| formula | symmetry | system | method | surface electron affinity (EA) [eV] |
|---|---|---|---|---|
| (111) Fe3F8·2H2O surface | #2 | top layer 2 H, then O, half a plane of F and F, from the bulk band edges | r2SCAN+U | 4.82 |
| (11-20) MoV2HfO6 surface | #146 | top layer O, then 2 O, from the bulk band edges | HSE06 hybrid DFT | 3.19 |
| (011) VPO4F surface | #2 | top layer O, then F and PO, from the bulk band edges | HSE06 hybrid DFT | 5.97 |
| SiTe2 | Ibam | (100) surface, ending in Te over Si, from the bulk band edges | r2SCAN+rVV10 | 4.79 |